Computed values

PBEsol run on rhombohedral Zr2GaC in R3m finished: mean atomic volume = 16.6 Å3/atom
r2SCAN run on La2CuScS5 in Cmc21 finished: 11 component of the elastic stiffness tensor in Voigt notation = 167 GPa, 12 component of the elastic stiffness tensor in Voigt notation = 50.5 GPa, 13 component of the elastic stiffness tensor in Voigt notation = 54.8 GPa, 22 component of the elastic stiffness tensor in Voigt notation = 128 GPa, 23 component of the elastic stiffness tensor in Voigt notation = 55.9 GPa, 33 component of the elastic stiffness tensor in Voigt notation = 127 GPa